Calculated properties

r²SCAN run on hexagonal Ca3Li3AsP2 in P-62m, No. 189 finished: cell volume V (9 atoms) = 178.2 Å³, volume per atom = 19.80 Å³
SevenNet-l3i5 (machine-learned potential) run on cubic CdMgRb2F6 in Fm-3m, No. 225 finished: cell volume V = 636.4 Å³, number of atoms in the cell = 40, volume per atom = 15.91 Å³
r²SCAN run on trigonal barium titanium sulfide (BaTiS3) in P3m1, No. 156 finished: cell volume V (Z = 1) = 118.7 Å³
r²SCAN run on monoclinic Al3TlTe5 in P21, No. 4 finished: cell volume V (Z = 2) = 623.3 Å³
MACE-MPA-0 (machine-learned potential) run on tetragonal AuNi4La2Sb3 in P-4m2, No. 115 finished: cell volume V (Z = 1) = 200.8 Å³
GGA-PBEsol run on orthorhombic Al2GaInP4 in Pmm2, No. 25 finished: cell volume V = 171.8 Å³, number of atoms in the cell = 8
GGA-PBEsol run on AgHfPO5 in C2/c finished: cell volume V = 421.5 Å³, number of formula units Z = 4, volume per atom = 13.17 Å³
optB86b-vdW run on CuPt-ordered In2PAs finished: cell volume V (hexagonal axes) = 329.3 Å³, number of atoms in the cell = 12, volume per atom = 27.44 Å³
GGA-PBEsol run on orthorhombic CoCu3 in Pmm2, No. 25 finished: cell volume V = 44.46 Å³, number of atoms in the cell = 4
r2SCAN+SOC run on trigonal PtPdSb2 in P-3m1, No. 164 finished: cell volume V (4 atoms) = 83.05 Å³
PET-OMat-S+D3(BJ) (machine-learned potential) run on Te2As2S in R-3m finished: cell volume V (hexagonal axes) = 372.0 Å³, number of atoms in the cell = 15, volume per atom = 24.80 Å³
r2SCAN+rVV10 run on rhombohedral SnCoF6 in R-3, No. 148 (remark: doubtful: it relaxed to a cell whose proportions differ from the given one's by over 8%) finished: cell volume V (hexagonal axes) = 304.9 Å³, number of formula units Z = 3
r2SCAN+SOC run on Ru5Ir in P-62m finished: cell volume V (Z = 1) = 81.67 Å³
r2SCAN+rVV10 run on monoclinic In2Ba2Sb3 in C2/m, No. 12 finished: cell volume V = 994.8 Å³, number of formula units Z = 4
r2SCAN+U+rVV10 run on CuMgSe4O10 in P-1 finished: cell volume V = 216.5 Å³, number of formula units Z = 1
PBE0 run on α-stannous oxide in P4/nmm, No. 129 finished: cell volume V (Z = 2) = 72.60 Å³
r2SCAN+SOC run on tetragonal Ga3AuBa in I4mm, No. 107 finished: cell volume V = 225.1 Å³, number of atoms in the cell = 10
r²SCAN run on TiV3Rh12 in Im-3m finished: cell volume V (Z = 2) = 435.6 Å³
HSE06+D3(BJ) run on hexagonal magnesium iodide (MgI2) in P63mc, No. 186 finished: cell volume V (6 atoms) = 193.1 Å³
GGA-PBE run on tetragonal AuK2 in I4/mmm, No. 139 finished: cell volume V = 267.1 Å³, number of atoms in the cell = 6
r²SCAN run on orthorhombic Cs2PoOF4 in Cmcm, No. 63 finished: cell volume V = 729.3 Å³, number of atoms in the cell = 32
r2SCAN+rVV10 run on TcO2·2H2O in C2/m finished: cell volume V = 138.4 Å³, number of formula units Z = 2, volume per atom = 7.690 Å³
SevenNet-0 (machine-learned potential) run on hexagonal AlCu2Hf in P63/mmc, No. 194 finished: cell volume V (8 atoms) = 123.5 Å³
r²SCAN run on TaWMo2 in P2/m finished: cell volume V (Z = 1) = 65.00 Å³